Simulation summary

Calculations on C15 MgCu2 with PBE+D3 yield a cell volume of 331.6 Å³ and a number of formula units Z of 8.
Calculations on Li2CuP (lithium copper phosphide) (space group F-43m, no. 216) with r2SCAN meta-GGA yield a cell volume of 189.4 Å³ and a number of formula units Z of 4.